Computed values

Al2ScSn (space group P4/mmm) (on the lattice of Mg2ScSn) was studied in r2SCAN, where its (ρλ)_c equals 9.115 10⁻¹⁶ Ω m².

Ag₃Au₂Zn (space group P4/mmm, no. 123) was studied in r2SCAN, where its (ρλ)_c equals 9.665 10⁻¹⁶ Ω m².

Within r2SCAN, HfNi₂Si₂ (space group I4/mmm, no. 139) is found to have a (ρλ)_c of 7.110 10⁻¹⁶ Ω m².

Within PBEsol, CdSc₂ZrO (space group P4/mmm, no. 123) (on the lattice of MgSc2ZrO) is found to have a (ρλ)_c of 13.22 10⁻¹⁶ Ω m².

Within r2SCAN, BaLaSn2Ge2 (space group P-3m1) is found to have a (ρλ)_c of 71.47 10⁻¹⁶ Ω m².